[DFT-r2SCAN] Rb2BaHgF8 (space group P2/m, monoclinic): electron DOS effective mass = 13 m₀, N_C (300 K) = 1.2e+21 cm⁻³, energy separation to the next conduction band of the same spin = 0.33 eV, energy distance to the bottom of the conduction band of opposite spin = 4.65 eV, hole effective mass m_h* = 11 m₀, density-of-states mass m_d* for holes = 16 m₀
[DFT-r2SCAN] Ca3Ti2O7 (space group Cmcm, orthorhombic): electron DOS effective mass = 1.9 m₀, N_C (300 K) = 6.4e+19 cm⁻³, energy separation between the two lowest conduction bands = 0.01 eV, hole effective mass m_h* = 5.6 m₀, density-of-states mass m_d* for holes = 12 m₀, valence band effective density of states N_v at 300 K = 1.1e+21 cm⁻³